DFT results

| Formula | Symmetry | System | Theory | Bulk modulus K [GPa] | expt. |
|---|---|---|---|---|---|
| Nb4Mn5Al | P4/mmm, no. 123 | - | r²SCAN | 172 | - |
| Sr2InSn4 | P2_1/m, no. 11 | - | r²SCAN | 36 | - |
| Cs2GeCl5I | I4mm, no. 107 | - | PET-OMat-S (machine-learned potential) | 8 | - |
| Zn2Al7 | P-31m, no. 162 | - | PET-OMat-S (machine-learned potential) | 74 | - |
| clinopyroxene calcium magnesium metasilicate | - | - | BLYP | 90 | bulk modulus = 113 GPa (diopside) |
| MgHg3SeTe3 | Cm, no. 8 | - | GGA-PBEsol | 41 | - |
| Li4NpO5 | I4/m, no. 87 | - | r²SCAN | 91 | - |
| Sc6AlGaO | P4/nmm, no. 129 | - | GGA-PBEsol | 86 | - |
| LuRh3B2 | P6/mmm, no. 191 | - | r²SCAN | 232 | - |
| Hf2N2Te | Immm, no. 71 | - | r²SCAN | 124 | - |
| K5AgO2Se | P4/mmm, no. 123 | on the lattice of K5AgO2Po | GGA-PBEsol | 18 | - |
| W4MoSi | P4/nmm, no. 129 | - | r²SCAN | 293 | - |